{"formula": "Al2Cu4Ca3", "sg": "C2/m", "xc": "r²SCAN", "Cu 3d electron count per atom (filled states)": 9.8, "mean energy of the filled copper 3d states measured from the Fermi level [eV]": -3.22, "Al 3p electron count per atom (filled states)": 3.2, "mean energy of the filled aluminum 3p states measured from the Fermi level [eV]": -2.23}
{"formula": "Mn2CaAs2", "sg": "P-3m1", "case": "neutral manganese-site vacancy, at the Mn-rich extreme", "xc": "r²SCAN", "unrelaxed defect formation energy [eV]": 1.74, "change in total magnetic moment [μ_B]": 5}
{"formula": "HgKRbSe", "sg": "I-4m2", "xc": "GGA-PBEsol", "theoretical band-gap energy [eV]": 1.91}
{"formula": "AlIrHf", "sg": "Cmcm", "xc": "r²SCAN", "450 nm reflectance [%]": 41, "550 nm reflectance [%]": 44, "633 nm reflectance [%]": 47, "650 nm reflectance [%]": 47}